r2SCAN predicts that Zr3Cu4Ge2 in P-62m has a bulk modulus B of 145 GPa.
r2SCAN+U shifted to the HSE06 gap predicts that Li4NiPtO6 in C2 has a calculated onset energy in excess of the band gap Eg of 0.26 eV, a photon energy hν at the 10 per micron onset of direct absorption of 2.56 eV, an α_direct at λ = 589 nm of 0.00 per μm and an ideal solar cell efficiency η (thickness L = 0.5 μm, direct absorption) of 11.4 %.
r2SCAN predicts that NbCoRhCu in F-43m has an average Bader volume of Nb of 12.7 Å³, an average Bader volume of Co of 12.6 Å³, an average Bader volume of Rh of 17.0 Å³ and an average Bader volume of Cu of 11.7 Å³.
r2SCAN predicts that LaNiZr2N4 in Cmcm has a K of 205 GPa.
r2SCAN+rVV10 predicts that half-Heusler LiInSn (nonmagnetic calculation) has a ΔEf of -0.30 eV/atom.
r2SCAN predicts that a neutral O vacancy in Lu2SiO5 in P21/c (site 4e at 0.36 0.06 0.68, O-rich) has an unrelaxed defect formation energy of 6.47 eV and a change in net magnetic moment of 0.0 Bohr magnetons.
r2SCAN+rVV10 predicts that Ba5H4S2 in R-3m has a maximum ρλ over the transport axes of 293 ×10⁻¹⁶ Ω m² and a degree of spin polarization of the current of 100 %.
r2SCAN predicts that Zr5Pd3 in Pmmm has a theoretical density of 8.16 g/cm³.
r2SCAN gives Rh6In2N in Fm-3m a Rh-site Vzz of 3.33 ×10²¹ V/m², a quadrupole asymmetry parameter for rhodium of 0.00, an In-site Vzz of 0.00 ×10²¹ V/m² and a N-site Vzz of 0.00 ×10²¹ V/m².
a dielectric-dependent hybrid + SOC gives KxAg1−xTaO3 (x = 0.5)/Sr0.5Pb0.5Sn0.25Ge0.75O3, strained to Sr0.5Pb0.5Sn0.25Ge0.75O3 (001) a valence band step from the second layer to the first layer of -0.362 eV, a calculated Eg(first layer) of 3.393 eV and a calculated Eg(second layer) of 1.960 eV.
dielectric-dependent PBE0 predicts that the a-La0.7Mg0.3O1.35/GaN heterojunction (remark: a learned potential made the glass) has a calculated insulator bandgap Eg of 5.188 eV.
r2SCAN with HSE06 band edges predicts that Sn on In's site in CuAu-ordered InGaP2 in P-4m2 (in the growth that favours it most) has a midgap formation energy of 0.08 eV.